{"compound": "tetragonal SrHfO3", "space_group": "I4/mcm", "method": "SevenNet-0 (machine-learned potential)", "conventional cell volume (Z = 4) [Å³]": 278.5}
{"compound": "Mg2SnS4", "space_group": "Pnma", "method": "r2SCAN meta-GGA", "unit cell volume [Å³]": 612.4, "number of atoms in the cell": 28}
{"compound": "Hg3Zn", "space_group": "Pm-3m", "method": "PW91", "volume of the conventional unit cell (4 atoms) [Å³]": 95.85}
{"compound": "ZrMo", "space_group": "Pm-3m", "method": "PET-OMat-S (machine-learned potential)", "cell volume V [Å³]": 37.23, "number of atoms in the cell": 2}